Computed values

PdAu8 in I4/mmm, #139 by LDA -> DOS within ~0.2 eV of EF 0.298 states/eV per atom
Fe3Co4Sn2 in P-3m1, #164 by HSE06 -> DOS within ~0.2 eV of EF 0.202 states/eV per atom, electron spin polarization in an energy window around EF -12.12 %, highest spin moment of any atom 3.414 μB
AgBrCl in P21/m, #11, 2D sheet, layer count 1 by r2SCAN+D3(BJ) -> DOS within ~0.2 eV of EF 1.018 states/eV per atom
ScTe in P63/mmc, #194, biaxial ε∥ = +0.8%, (0001) plane by TM -> DOS within ~0.2 eV of EF 0.539 states/eV per atom, E_strained − E_unstrained 0.414 meV/atom, average in-plane stress (σxx + σyy)/2 (tensile > 0) 0.476 GPa
Nb5In in P4/mmm, #123 by rev-vdW-DF2 -> DOS within ~0.2 eV of EF 0.773 states/eV per atom
Hf2SnN in P63/mmc, #194, at the lattice parameters of Hf2GeN by LDA -> DOS within ~0.2 eV of EF 0.366 states/eV per atom
La3Ru2Cu4 in C2/m, #12, (010) surface, slab thickness = 8.4 Å by PBEsol -> DOS within ~0.2 eV of EF 0.428 states/eV per atom
Ca2Rh3Cu in R-3m, #166 by r2SCAN+rVV10 -> DOS within ~0.2 eV of EF 0.895 states/eV per atom